Calculated properties

With EAM (force field), we obtain for Co2Cu5Ni5 [C2/m] a volume of the unit cell of 271.2 Å³ and a number of formula units Z of 2.

With DFT-PBEsol, we obtain for RaBa2Mn2O8 [R-3m] a volume of the conventional unit cell (hexagonal axes, Z = 3) of 600.2 Å³ and a volume per atom of 15.39 Å³.

With DFT-HSE06, we obtain for Ag2MnSiSe4 [Pc] a unit cell volume (16 atoms) of 404.3 Å³.

With DFT-r2SCAN, we obtain for Y3Rh2ZnIn3 [P-62m] a unit-cell volume of 192.5 Å³ and a number of formula units Z of 1.

With HSEsol, we obtain for Sc2Sb [P4/nmm] a unit cell volume of 134.4 Å³ and a number of atoms in the cell of 6.

Calculations on Li4B2O5 [C2/c] with DFT-PBE yield a conventional cell volume of 401.9 Å³ and a number of formula units Z of 4.

Calculations on NiAl3 [I4/mmm] with EAM (force field) yield a volume of the conventional unit cell of 123.2 Å³ and a number of atoms in the cell of 8.

Calculations on In3N2 [C2/m] with SCAN+rVV10 yield a unit cell volume (Z = 2) of 151.0 Å³.

With SevenNet-l3i5 (machine-learned potential), we obtain for AlW2C2 [Immm] (remark: doubtful: it relaxed to a cell whose proportions differ from the given one's by over 8%) a cell volume (Z = 2) of 117.5 Å³ and a volume per atom of 11.75 Å³.

With HSE12s, we obtain for Ba5Ga [P4/mmm] a cell volume V (6 atoms) of 335.3 Å³.

Calculations on Ge2SSe [P21/m] with rVV10 yield a cell volume of 190.6 Å³ and a number of atoms in the cell of 8.

Calculations on Au2MnGeSe4 [I-42m] with DFT-PBEsol yield a cell volume (Z = 2) of 388.7 Å³.